1. Ga4TeSeS2 [Cm]: rev-vdW-DF2 unit cell volume 395.8 Å³, number of formula units Z 2, volume per atom 24.74 Å³